* antifluorite magnesium plumbide: PBE volume of the conventional unit cell 329.5 Å³, number of formula units Z 4, volume per atom 27.46 Å³